DFT results

Formula	Symmetry	Functional	Equilibrium volume V<sub>0</sub> from ML force field relaxation only (no DFT relaxation) [Å3/atom]	Energy of formation ΔE<sub>f</sub> from a machine-learned interatomic potential at the geometry optimized with that potential rather than DFT [eV per atom]	ΔE<sub>MLIP</sub> vs. competing phases (MLIP-relaxed, not DFT-relaxed) [meV/atom]
Cr<sub>2</sub>Os<sub>3</sub>C	P-6m2, hexagonal	a learned potential, on a structure that the potential relaxed and DFT didn't	11.81	0.038	79
GeNb6N4	Cmcm	a learned potential, on a structure that the potential relaxed and DFT didn't	12.17	-0.958	126